DFT results

* U2PtC2 (space group I4/mmm, tetragonal): DFT-r2SCAN (remark: metallic, and in good metals electrons carry most of the heat) B/G 2.29, longitudinal acoustic velocity 4.15 km s⁻¹, transverse wave speed cT 2.18 km s⁻¹, average speed of sound 2.44 km s⁻¹, ΘD 289 K, minimum lattice thermal conductivity κ_min 0.75 W/(m K)
* RuPtGaAl (space group Pmmm): DFT-r2SCAN EFG tensor eigenvalue Vzz for Ru 2.70 ×10²¹ V/m², size of the Ru NMR quadrupolar coupling CQ 30.0 MHz, highest zero-field quadrupole resonance frequency of the Ru nuclei 8.98 MHz, EFG tensor eigenvalue Vzz for Ga 3.35 ×10²¹ V/m², η of the EFG at Ga 0.91
* fcc Rh (111)/tetragonal FePt (101): r2SCAN+rVV10 interface separation energy 4.69 J/m^2, shortest distance across the interface 2.64 angstrom, work function of Rh minus that of FePt 0.426 eV
* YScCSe (space group P-3m1, trigonal): DFT-r2SCAN reflectance trough wavelength 400 nm, dip reflectivity R_dip 27 %
* Sr2Hf3O8 (space group C2/m, monoclinic), Hf_Sr: r2SCAN with HSE06 band edges (remark: further charges may be stable) full width at half maximum of the emission band at 300 K for hole capture at charge +1 0.71 eV
* Cu2NiSnO4 (space group P2/m, monoclinic): r2SCAN with the gap of HSE06, with independent particles imaginary refractive index k of the film at 248 nm 1.40, index of refraction of the film at 248 nm 2.69
* magnesium germanium phosphide (space group I-42d, tetragonal), P_i, Δμ at the growth limit of lowest defect ΔHf: r2SCAN with HSE06 band edges E_f(q = -3, EF = E_VBM) 8.81 eV
* SnPbGe3Si3 (space group Pm, monoclinic), (001) in-plane biaxial strain of +1.6%: DFT (LDA) V/N 24.4 Å³/atom
* TaW (space group P4/nmm), (001) surface, ending in Ta over W: DFT-r2SCAN Δz of surface Ta (positive away from the slab center) -0.11 angstrom
* BaPtAg2In4 (space group R-3m): DFT-r2SCAN average Bader volume of Ba 30.7 Å^3, average Bader volume of Pt 23.6 Å^3, average Bader volume of Ag 23.9 Å^3, average Bader volume of In 23.8 Å^3
* Y4SnSb2Se (space group P2/m, monoclinic): r2SCAN+rVV10 shear modulus 39.2 GPa, modulus of elasticity 98.2 GPa, Poisson's ratio σ 0.25, mass density 5.85 g/cm³, modulus of hydrostatic compression 65.7 GPa, Ranganathan–Ostoja-Starzewski anisotropy index 1.2
* ordered Cd0.5Hg0.5O (space group R-3m, rhombohedral): DFT-r2SCAN lowest optical phonon frequency at Γ (imaginary shown as negative) 85.05 cm⁻¹